{"compound": "monoclinic SnP4O11", "space_group": "P21/c", "method": "DFT-r2SCAN", "E_hull [meV per atom]": 44, "E_coh per atom [eV atom⁻¹]": 5.10, "mass density [g/cc]": 2.81, "energy of formation including the spin-orbit interaction [eV atom⁻¹]": -2.094}